| Compound | Space group | Functional | Remark | Result |
|---|---|---|---|---|
| Sb2Te2S | R-3m | HSE06 + SOC | - | Seebeck coefficient along a at zero doping and T = 300 K -105 μV/K; Seebeck coefficient along a at zero doping and T = 600 K -84 μV/K; Seebeck coefficient along a at zero doping and T = 900 K -61 μV/K; thermoelectric power of the undoped crystal parallel to the c axis at 300 K 116 μV/K; thermoelectric power of the undoped crystal parallel to the c axis at 600 K 140 μV/K; thermoelectric power of the undoped crystal parallel to the c axis at 900 K 183 μV/K |
| Y₃Rh₉Sn₃Si₂ | P-62m, hexagonal | r2SCAN + SOC | The undoped crystal's own electrons and holes change the coefficient by 10 μV/K or more up to 10²¹ per cm³ at 300 K, up to 10²¹ at 600 K and up to 10²¹ at 900 K, and the second set's often at heavier doping and lower temperature too. Those values, of which some even have their sign reversed, hang on the overlap, and on giving electrons and holes the same relaxation time. HSE06 gives these bands no gap | Seebeck coefficient along a at zero doping and T = 300 K -10 μV/K; Seebeck coefficient along a at zero doping and T = 600 K -17 μV/K; Seebeck coefficient along a at zero doping and T = 900 K -12 μV/K; thermoelectric power of the undoped crystal parallel to the c axis at 300 K -6 μV/K; thermoelectric power of the undoped crystal parallel to the c axis at 600 K -9 μV/K; thermoelectric power of the undoped crystal parallel to the c axis at 900 K -12 μV/K |
| BaSn2O3 | Imma | r2SCAN + SOC | The undoped crystal's own electrons and holes change the coefficient by 10 μV/K or more up to 10¹⁸ per cm³ at 900 K, and the second set's often at heavier doping and lower temperature too. Those values hang on the gap, and on giving electrons and holes the same relaxation time. r2SCAN usually makes a gap too narrow. HSE06 gives these bands a gap of 1.28 eV | Seebeck coefficient along a at zero doping and T = 600 K -437 μV/K; Seebeck coefficient along a at zero doping and T = 900 K -318 μV/K; Seebeck coefficient Sb of the undoped material at 600 K 915 μV/K; Seebeck coefficient Sb of the undoped material at 900 K 671 μV/K; thermoelectric power of the undoped crystal parallel to the c axis at 600 K -632 μV/K; thermoelectric power of the undoped crystal parallel to the c axis at 900 K -480 μV/K |
| Cd₅TeS₄ | R3m, rhombohedral | HSE06 + SOC | - | intrinsic Seebeck coefficient at 300 K -183 μV/K; intrinsic Seebeck coefficient at 600 K -121 μV/K; intrinsic Seebeck coefficient at 900 K -107 μV/K |
| Hg2ZnS3 | Cmc21 | r2SCAN + SOC | The undoped crystal's own electrons and holes change the coefficient by 10 μV/K or more up to 10¹⁸ per cm³ at 600 K and up to 10¹⁹ at 900 K, and the second set's often at heavier doping and lower temperature too. Those values, of which some even have their sign reversed, hang on the gap, and on giving electrons and holes the same relaxation time. r2SCAN usually makes a gap too narrow. HSE06 gives these bands a gap of 1.25 eV | intrinsic Seebeck coefficient at 600 K -422 μV/K; intrinsic Seebeck coefficient at 900 K -274 μV/K |
| TlLuS₂ | R-3m, rhombohedral | r2SCAN + SOC | - | intrinsic Seebeck coefficient at 900 K 232 μV/K |
| MoAl3 | C2/m | r2SCAN + SOC | The undoped crystal's own electrons and holes change the coefficient by 10 μV/K or more up to 10²⁰ per cm³ at 300 K, up to 10²¹ at 600 K and up to 10²¹ at 900 K, and the second set's often at heavier doping and lower temperature too. Those values, of which some even have their sign reversed, hang on the overlap, and on giving electrons and holes the same relaxation time. HSE06 gives these bands a gap of 0.09 eV | intrinsic Seebeck coefficient at 300 K -17 μV/K; intrinsic Seebeck coefficient at 600 K -47 μV/K; intrinsic Seebeck coefficient at 900 K -81 μV/K |
| Ag₂HgSiSe₄ | I-42m, tetragonal | r2SCAN + SOC | The undoped crystal's own electrons and holes change the coefficient by 10 μV/K or more up to 10¹⁹ per cm³ at 600 K and up to 10²⁰ at 900 K, and the second set's often at heavier doping and lower temperature too. Those values, of which some even have their sign reversed, hang on the gap, and on giving electrons and holes the same relaxation time. r2SCAN usually makes a gap too narrow. HSE06 gives these bands a gap of 0.94 eV | Seebeck coefficient along a at zero doping and T = 300 K -383 μV/K; Seebeck coefficient along a at zero doping and T = 600 K -180 μV/K; Seebeck coefficient along a at zero doping and T = 900 K -130 μV/K; thermoelectric power of the undoped crystal parallel to the c axis at 300 K -558 μV/K; thermoelectric power of the undoped crystal parallel to the c axis at 600 K -268 μV/K; thermoelectric power of the undoped crystal parallel to the c axis at 900 K -177 μV/K |